Computed values

ordered Rb0.5Li0.5Cl (P4/nmm, tetragonal) (+2.4% uniaxial strain parallel to [001]) was studied in DFT-PBEsol, where its static dielectric constant equals 7.8. Within r2SCAN+U, CaFeInO4 (Cmcm, orthorhombic) is found to have a nearest neighbours (Fe–O) of 1.87 Å, a nearest neighbours (In–O) of 2.04 Å and a nearest neighbours (Ca–O) of 2.34 Å. Ti replacing In (Ti_{In}) in zinc-blende InP was studied in r2SCAN, against HSE06's band edges, where its defect's donor level, below the conduction-band bottom equals 0.45 eV and its defect's deepest level, from the nearer band edge equals 0.45 eV. Within DFT-r2SCAN, Dy2Zn(SO4)2(TeO3)2 (P-1, triclinic) is found to have an electron Frohlich coupling of 5.43, an electron polaron binding of 323 meV, a hole Frohlich coupling of 7.82 and a mean longitudinal polar phonon of 55 meV.